{"compound": "Sn2TeSe", "space_group": "R3m", "system": "(10-11) surface, ending in Sn over Te", "method": "r2SCAN+rVV10", "work function [eV]": 4.7}